compound; space group; theory; result
Li5SbO5; No. 12; DFT (PBEsol); "cell volume 214.1 Å³; number of atoms in the cell 22"
SrBrCl; No. 129; r2SCAN meta-GGA; cell volume (6 atoms) 172.0 Å³
Hg5SSe4; No. 160; DFT (PBEsol); cell volume (hexagonal axes, 30 atoms) 849.0 Å³
Y5Ni2Rh3; R-3m; r2SCAN meta-GGA; cell volume (hexagonal axes, 30 atoms) 591.6 Å³